hexagonal MoRu₇ in P6̄m2 was studied in r2SCAN meta-GGA, where its imaginary part of the interband dielectric function at 3 eV equals 34 and its imaginary part of the interband dielectric function at 5 eV equals 10.
Within r2SCAN meta-GGA, monoclinic La₃Ag₂Ga₄ in C2/m is found to have a lightness (L*) of 79, a CIE a* of 2, a colour coordinate b* of 3 and a chroma in the CIE L*a*b* colour space of 4.
Ti at the vanadium position (Ti(V)) in rhombohedral VZrCN in R3̄m (1 in 8) was studied in vdW-DF3-opt2, where its density of states within about 0.4 eV of the Fermi energy equals 0.434 states/eV per atom.
Within HSE06 hybrid DFT, monoclinic C₃H₈NO₅P in P2₁/c is found to have a calculated energy band gap of 7.12 eV.
tetragonal LaCoGe₃ in I4mm was studied in r2SCAN meta-GGA, where its e-ph resistivity at 300 K (I ∥ ab) equals 27.39 uOhm cm, its phonon contribution to the c-axis resistivity at 300 K equals 23.72 uOhm cm, its total EPC strength λ equals 0.273 and its electron mean free path at 300 K equals 8.547 nm.
rhombohedral ordered In₀.₂₅Ga₀.₇₅Te₀.₅Se₀.₅ in R3m was studied in r²SCAN+D3(BJ), where its lowest zone-centre optic mode frequency (negative when imaginary) equals 17.99 cm⁻¹.
amorphous hafnium aluminum titanium oxide (Al/(Hf+Al+Ti) = 0.35, Ti/(Hf+Al+Ti) = 0.13) was studied in r²SCAN with HSE06's shift (remark: a learned potential made the glass), where its calculated Tauc gap energy ET equals 4.176 eV and its RI at 633 nm equals 2.032.
trigonal Cs₂LiRhCl₆ in P3̄m1 was studied in r²SCAN+D3(BJ)+SOC, where its calculated energy band gap equals 2.06 eV.
Within r²SCAN shifted to the HSE06 gap, tetragonal Cs₂TlMg₂F₇ in I4/mmm is found to have a direct optical absorption onset E_onset at 1 μm⁻¹ of 6.05 eV, a calculated absorption onset relative to the band gap of 0.03 eV, a direct optical absorption onset E_onset at 10 μm⁻¹ of 6.07 eV, an α_dir(589 nm) of 0.00 per μm and an ideal PCE at 0.5 μm absorber thickness (direct transitions only) of 0.0 %.
Within r2SCAN meta-GGA, orthorhombic HfZr₆Nb in Amm2 is found to have a Hf-5d N(EF) per eV per Hf atom of 0.73, a Zr-4d N(EF) per eV per Zr atom of 0.71 and a Nb-4d N(EF) per eV per Nb atom of 0.94.
Within r2SCAN meta-GGA, MgPd5Au2 in I4/mmm is found to have a Bader volume averaged over Mg sites of 5.4 Å3, a Bader volume averaged over Pd sites of 16.3 Å3 and a Bader volume averaged over Au sites of 19.0 Å3.
orthorhombic Zr₂Zn₃Al₃ in Pmmm (+0.75% biaxial strain in the (100) plane) was studied in GAM, where its mean atomic volume equals 16.9 Å³ per atom.
Within HSE06 hybrid DFT, trigonal BaCoIrO₆ in P312 is found to have a mean atomic volume of 13.9 Å³ per atom.
cubic Sr₃Ni₄Ga₄ in I4̄3m was studied in r2SCAN meta-GGA, where its Ni 3d orbital occupancy per atom equals 8.9, its Ni 3d-band center vs. EF (occupied states) equals -1.82 eV, its Ga 4s orbital occupancy per atom equals 1.5, its Ga 4s-band center vs. EF (occupied states) equals -6.31 eV, its Ga 4p orbital occupancy per atom equals 2.7 and its Ga 4p-band center vs. EF (occupied states) equals -2.14 eV.
Cl at the S position (Cl(S)) in tetragonal CdBeS₂ in I4̄2d (in the growth that favours it most) was studied in r²SCAN with HSE06 band edges (remark: further charges may be stable), where its midgap formation energy equals 0.44 eV.
Within r2SCAN meta-GGA, tetragonal Ba₂Rh₃PdSb₄ in P4̄m2 is found to have a lightness (L*) of 72, a CIE a* of 1, a colour coordinate b* of 15 and a chroma in the CIE L*a*b* colour space of 15.
cubic ZrAuCuIn in F4̄3m (on the lattice of ZrIrCuIn) was studied in AM05, where its density of states within about 0.2 eV of the Fermi energy equals 0.348 states/eV per atom and its mean Fermi velocity ⟨vF⟩ equals 6.581 10⁵ m/s.
The vacancy-P pair (v(Si)–P(Si)) in hafnon (HfSiO₄) was studied in PBE0 (remark: P_Si–v_Si(-3) may not be converged; P_Si–v_Si can rearrange into a lower defect), where its transition level (0/3-) above Ev equals 3.24 eV.
Within r²SCAN+rVV10, triclinic C₁₂H₁₂N₂O₁₆Yb₂ in P1̄ is found to have a valence-band separation Ev1 − Ev2 within the VBM spin channel of 0.02 eV.
Vacancy-mediated O self-diffusion in orthorhombic LaCrOS₂ in Pnma (ion charge: -2, path: the easiest) was studied in r²SCAN on a learned potential's paths, where its migration barrier equals 1.25 eV.
Within r²SCAN+rVV10, cubic Ga₂GeTe₄ in Fd3̄m is found to have a mass density of 5.86 g cm⁻³, an energy relative to the most stable decomposition products of 218 meV/atom, a crystal binding energy relative to isolated atoms of 2.95 eV/atom and a density of states at the Fermi level of 0.38 per eV per atom.
Within r²SCAN+U, monoclinic Na₃TiCl₆ in P2₁/c is found to have a convex hull distance ΔE_hull of 2 meV/atom and a mass density of 2.38 g cm⁻³.
Within r2SCAN meta-GGA, melt-quenched amorphous Fe₀.₆₆Co₀.₁₉P₀.₁₅ (remark: a learned potential made the glass) is found to have a harmonic specific heat at 500 K of 0.457 J g⁻¹ K⁻¹ and a harmonic specific heat at 600 K of 0.462 J g⁻¹ K⁻¹.
InS2BrO8 in C2/m was studied in r2SCAN meta-GGA, where its heat of formation equals -1.27 eV/atom.
Within r²SCAN+rVV10, orthorhombic C₅H₈Cu₂N₄ in Pna2₁ is found to have a convex hull distance ΔE_hull of 208 meV/atom, a crystal binding energy relative to isolated atoms of 4.46 eV/atom and a mass density of 2.16 g cm⁻³.
Within r²SCAN+U, monoclinic BaW₂O₆ in C2/m is found to have a C11 of 168 GPa, a C12 of 114 GPa, a C13 of 48.9 GPa, a C22 of 184 GPa, a C23 of 55.9 GPa and a C33 of 98.5 GPa.
Within HSE06 hybrid DFT, orthorhombic CsFeCl₄ in Pnma is found to have a maximum absolute site-projected moment within Fe spheres of 3.93 μ_B and a maximum absolute site-projected moment within Cl spheres of 0.14 μ_B.
orthorhombic Ni₂FeF₇ in P2₁2₁2 was studied in r²SCAN+U, where its mass density equals 4.48 g cm⁻³ and its energy relative to the most stable decomposition products equals 17 meV/atom.
Sc6CuP2 in P-62m was studied in DFT-LDA (remark: doubtful), where its mean atomic volume equals 17.8 Å³ per atom.
tetragonal Nb₅Ga₃ in I4/mcm was studied in r2SCAN meta-GGA (remark: without LO-TO splitting), where its highest Γ-point phonon frequency equals 304 cm⁻¹.
monoclinic EuHAsO₄ in P2/c was studied in r2SCAN meta-GGA, where its Bader volume averaged over Eu sites equals 18.9 Å3, its Bader volume averaged over H sites equals 1.1 Å3, its Bader volume averaged over As sites equals 7.4 Å3 and its Bader volume averaged over O sites equals 14.8 Å3.
Within r²SCAN+rVV10 with HSE06 band edges, a GeAsSe(001) [Pnna]/BaS₃(001) [P4̄2₁m] junction is found to have a valence band offset Ev(GeAsSe) − Ev(BaS₃) of 0.614 eV and a conduction band offset Ec(GeAsSe) − Ec(BaS₃) of 0.440 eV.